First-principles data

| formula | system | functional | cutoff frequency for 50% of the phonon heat transport in 100 nm grains [cm^-1] | cutoff frequency for 90% of the phonon heat transport in 100 nm grains [cm^-1] |
|---|---|---|---|---|
| 2H ε-GaSe | at 600 kelvin | r²SCAN+rVV10 | 63 | 107 |